First-principles data

Formula, Symmetry, Case, Theory, Remark, Result
Ba2PtAu3In4, No. 115, -, r2SCAN, -, heat of formation -0.68 eV/atom
PdNiCuAl, No. 119, -, PBEsol, -, incompressibility 184 GPa
InAl2GaAs2Sb2, No. 6, +0.75% (010) biaxial strain, r2SCAN, -, calculated bandgap energy 0.36 eV
GaTi3N2, No. 194, -, "a learned potential, at 300 K with vibrations, on a structure that the potential relaxed and DFT didn't", -, V(300 K) from an ML potential including phonons 11.80 A^3/atom
Pd8AuZn2, C2/m, -, r2SCAN, -, Pd 4d PDOS at EF (states/eV/Pd atom) 0.80; Au 5d PDOS at EF (states/eV/Au atom) 0.23; Zn 3d PDOS at EF (states/eV/Zn atom) 0.007
AuTaSe, P21/m, no spin, r2SCAN+rVV10, -, volume 19.8 A^3/atom
R-3m AgScO2(01-12) on I4/mmm Rb2CaH4(001), -, -, r2SCAN+rVV10, -, ideal work of separation 0.51 J/m^2; shortest nearest-neighbor distance across the interface 2.26 Å; interface dipole 1.50 eV
La5Co2, No. 15, -, r2SCAN, -, C44 12.8 GPa; C55 13.8 GPa; C66 10.8 GPa; C15 2.3 GPa; C25 -0.5 GPa; C35 -7.7 GPa
Ta0.59Y0.35Ti0.06O2.12 glass, -, -, r2SCAN+rVV10, a learned potential made the glass; this method failed its lab check; its conductivities tend to be low, 100 K thermal conductivity by the Allen-Feldman (AF) method 0.398 W m⁻¹ K⁻¹; 150 K thermal conductivity by the Allen-Feldman (AF) method 0.541 W m⁻¹ K⁻¹; 200 K thermal conductivity by the Allen-Feldman (AF) method 0.644 W m⁻¹ K⁻¹; 250 K thermal conductivity by the Allen-Feldman (AF) method 0.719 W m⁻¹ K⁻¹; 400 K thermal conductivity by the Allen-Feldman (AF) method 0.842 W m⁻¹ K⁻¹; 500 K thermal conductivity by the Allen-Feldman (AF) method 0.881 W m⁻¹ K⁻¹
TiCr2B4, No. 71, -, r2SCAN, -, d(log moment)/d(log volume) 6.90; bulk modulus 196 GPa
Ni2MnGa, No. 139, -, PBEsol, -, λep (minority spin) 0.12; transport e-ph coupling strength of minority-spin electrons 0.14
Hf2CuB2, Cmmm, -, r2SCAN, -, CIELAB lightness L* 69; colour parameter a* 2; b* coordinate in CIELAB colour space 3; chroma C* 3
P-4m2 AlInP2(100) [zincblende (110)] on I-42d CuAlSe2(110), -, -, r2SCAN+rVV10 with HSE06 band edges, not checked against measurements, valence band lineup (AlInP2 measured from CuAlSe2) 0.16 eV; conduction band lineup (AlInP2 measured from CuAlSe2) 0.04 eV
tetragonal MgSb2O6(100) covered by TiSi2(111) (Fddd), -, -, r2SCAN+rVV10 with HSE06 band edges, this method failed a lab check: a barrier's change between two metals on one substrate, Ec − EF at the interface -0.24 eV; EF − Ev at the interface 3.51 eV
MgHgSi2P4, No. 82, "Al(Si) center, 2b position, fractional coordinates 0, 0, 0.5, optimal growth conditions for forming the defect", r2SCAN with HSE06 band edges, -, formation energy with the Fermi level at midgap 0.66 eV
BaPdSe2, No. 63, -, r2SCAN+rVV10, -, calculated bandgap energy 0.23 eV